Simulation summary

| formula | symmetry | system | functional | remark | result |
|---|---|---|---|---|---|
| orthorhombic MnGa2WO8 (manganese gallium tungsten oxide) | Cmmm | - | r²SCAN+U | - | magnetic moment 0.00 μB/atom |
| tetragonal Mo-Ir-Co compound MoIrCo6 | P4/mmm | - | GGA-PBEsol | - | density 11.93 g/cm³; mean distance to the nearest neighbour 2.505 Å; lattice constant a 3.550 Å; lattice constant c 7.088 Å; mean distance from the Mo site to its 12 nearest neighbours 2.506 Å |
| hexagonal Zr-Co-Al compound Zr6CoAl2 | P-62m | - | r²SCAN | - | quadrupole coupling size (Al) 10.4 MHz; highest NQR line (Al) 3.12 MHz |
| trigonal La-Pd-Pt-In compound La2PdPt3In2 | P3m1 | - | r²SCAN | - | field gradient Vzz (Pd) 1.17 ×10²¹ V/m²; field gradient's asymmetry (Pd) 0.00; quadrupole coupling size (Pd) 18.7 MHz; highest NQR line (Pd) 5.62 MHz |
| monoclinic Bi7O5F11 | C2 | - | r²SCAN | - | bulk over shear modulus 2.09; longitudinal sound speed 3.54 km/s; transverse sound speed 1.91 km/s; mean sound speed 2.14 km/s; Debye temperature 259 K; minimum lattice thermal conductivity 0.68 W/(m K) |
| monoclinic BaMgSnTe3 (barium magnesium tin telluride) | P2_1/m | - | HSE | - | computed least direct gap 2.14 eV; computed band gap with spin-orbit coupling 1.96 eV; computed least direct gap with spin-orbit coupling 2.01 eV |
| orthorhombic tin(II) oxide carbodiimide | Pccn | N-on-O antisite, equilibrated with the crystal's decomposition phases | r²SCAN with HSE06 band edges | further charges may be stable | formation energy with Fermi level at valence band top (charge 0) 1.32 eV; formation energy with Fermi level at valence band top (charge -1) 1.45 eV |
| rhombohedral Ba6Pt2S (barium platinum sulfide) | R-3 | - | r²SCAN | - | nearest neighbours (Ba–Pt) 3.14 Å; nearest neighbours (Ba–S) 3.18 Å |
| SrPbSn2O6 | P4/nbm | - | revTPSS | doubtful: it includes the strain energy of another functional's geometry | energy relative to the I-42m order 1.678 meV/atom |
| 4H-SiC | P63mc | vacancy of C next to a vacancy of C | HSE | - | transition level above valence band (+1/0) 1.67 eV; transition level below conduction band (+1/0) 1.47 eV; transition level above valence band (0/-1) 2.37 eV; transition level below conduction band (0/-1) 0.77 eV; transition level above valence band (-1/-2) 2.80 eV; transition level below conduction band (-1/-2) 0.34 eV |
| rhombohedral PbZnIn2O6 (lead zinc indium oxide) | R3 | (01-15) facet | r²SCAN | may be polar | surface energy 1.20 J/m2 |
| monoclinic Mg2TaN3 (magnesium tantalum nitride) | C2/c | 300 K | r²SCAN | - | lattice thermal conductivity within one 100 nm grain (a) 11 W/(m K); lattice thermal conductivity within one 100 nm grain (b) 6.0 W/(m K); lattice thermal conductivity within one 100 nm grain (c) 14 W/(m K) |